First-principles data

compound	theory	HSE06 conduction-band complexity factor	HSE06 electron effective mass along the lightest direction [mₑ]	largest principal electron effective mass (HSE06) [mₑ]	smallest HSE06 direct gap between the first and second conduction bands near the band edge [eV]	assured N_v*K* for electrons (HSE06)	assured DOS mass m_d* for electrons from HSE06 [mₑ]
erniggliite (Tl2SnAs2S6)	HSE06 hybrid DFT	1	0.30	0.59	1.19	1	0.37